First-principles data

## ordered MoSi0.5Ge1.5 (No. 8)
BEEF-vdW results
unit-cell volume: 179.4 Å³
number of atoms in the cell: 12

## VB2 (No. 166)
DFT-PBEsol results
unit-cell volume (hexagonal axes): 147.2 Å³
number of formula units Z: 6

## ordered Sn0.25Si0.75 (No. 164)
DFT-PBEsol results
unit-cell volume (8 atoms): 186.1 Å³

## Zr5Ni3 (No. 123)
DFT-PBEsol results
unit-cell volume (Z = 1): 139.7 Å³

## MgZn2O3 (No. 8)
rigid-ion Morse (force field) results
unit-cell volume (Z = 4): 283.3 Å³

## PdNiSn (No. 129)
DFT-r2SCAN results
unit-cell volume (6 atoms): 95.35 Å³

## La2CuNiO6 (C2/m)
DFT-r2SCAN results
unit-cell volume: 226.6 Å³
number of formula units Z: 2

## Hg3Al2Se6 (R3)
r2SCAN+rVV10 results
unit-cell volume (hexagonal axes): 895.6 Å³
number of formula units Z: 3
volume per atom: 27.14 Å³

## Ga3BP4 (Amm2)
DFT-PBEsol results
unit-cell volume: 284.6 Å³
number of formula units Z: 2

## Pt3InSn (No. 166)
DFT-r2SCAN results
unit-cell volume (hexagonal axes): 578.4 Å³
number of atoms in the cell: 30
volume per atom: 19.28 Å³

## TaW3N4 (No. 5)
DFT-PBEsol results
unit-cell volume: 163.0 Å³
number of atoms in the cell: 16

## Be2Zn3Se2Te3 (No. 160)
PET-OMat-S (machine-learned potential) results
unit-cell volume (hexagonal axes): 735.7 Å³
number of formula units Z: 3
volume per atom: 24.52 Å³

## BaGa2PbO6 (R-3)
DFT-r2SCAN results
unit-cell volume (hexagonal axes, Z = 3): 469.9 Å³

## BaSrPd4 (No. 216)
DFT-r2SCAN results
unit-cell volume: 500.4 Å³
number of formula units Z: 4

## ScCo3C (No. 221)
DFT-r2SCAN results
unit-cell volume: 56.25 Å³
number of formula units Z: 1

## Zn2Pt3O8 (No. 166)
DFT-r2SCAN results
unit-cell volume (hexagonal axes): 455.9 Å³
number of formula units Z: 3
volume per atom: 11.69 Å³

## Sr3Pt2P3 (Cmcm)
DFT-r2SCAN results
unit-cell volume (32 atoms): 727.0 Å³
volume per atom: 22.72 Å³

## NbAlN2 (No. 174)
DFT-PBEsol results
unit-cell volume: 126.8 Å³
number of atoms in the cell: 12

## Pd5B (No. 12)
DFT-r2SCAN results
unit-cell volume: 332.6 Å³
number of formula units Z: 4

## monoclinic BaBiO3 (No. 12)
DFT-r2SCAN results
unit-cell volume (20 atoms): 332.3 Å³

## AuIF8 (No. 2)
r2SCAN+D4 results
unit-cell volume (Z = 2): 300.6 Å³
volume per atom: 15.03 Å³

## Hf2CAs (No. 194)
SevenNet-0 (machine-learned potential) results
unit-cell volume: 126.9 Å³
number of atoms in the cell: 8

## LaOF (No. 129)
DFT-r2SCAN results
unit-cell volume (Z = 2): 85.32 Å³

## MgZn5S2Se3Te (No. 6)
MACE-MPA-0 (machine-learned potential) results
unit-cell volume (12 atoms): 288.1 Å³

## MnS (No. 225)
PET-OMat-S (machine-learned potential) results
unit-cell volume (Z = 4): 123.0 Å³

## ZrTi3MoC4 (No. 8)
DFT-PBEsol results
unit-cell volume (18 atoms): 208.0 Å³
volume per atom: 11.56 Å³

## Li3Y4MgSn4Bi4 (No. 111)
r2SCAN+rVV10 results
unit-cell volume: 406.9 Å³
number of atoms in the cell: 16

## LaRu2As2 (No. 139)
DFT-PBE results
unit-cell volume (10 atoms): 192.1 Å³

## SrAl2Po4 (I422)
r2SCAN+rVV10 results
unit-cell volume: 499.7 Å³
number of atoms in the cell: 14
volume per atom: 35.70 Å³

## VWAuPt (No. 47)
DFT-HSE06 results
unit-cell volume: 59.98 Å³
number of formula units Z: 1

## NbMnP (No. 62)
DFT-PBE results
unit-cell volume (Z = 4): 159.0 Å³

## PdAsH (No. 131)
DFT-r2SCAN results
unit-cell volume: 84.42 Å³
number of atoms in the cell: 6